Computed values

TiSc2CO2 [P6_3/mmc]
functional: r²SCAN
net magnetic moment: 0.0 μB/atom